W2MoCr (Fm-3m) was studied in HSE06, where its density of electronic states g(E) within roughly 0.2 eV on either side of the Fermi level equals 0.234 states/eV per atom and its average Fermi velocity equals 4.217 10⁵ m/s.